First-principles data

Compound	Case	Functional	Remark	Result
magnesium oxide (MgO)	Ni interstitial migration, charge state +2, unpaired electrons: 2	CCSD(T) embedded in RPA+	this method missed its lab check	migration barrier (in all three dimensions) 0.35 eV
β-Ga2O3	Ge interstitial migration, charge state +2	hybrid DFT (HSE06)	this method missed its lab check	migration barrier (along [0 1 0]) 0.83 eV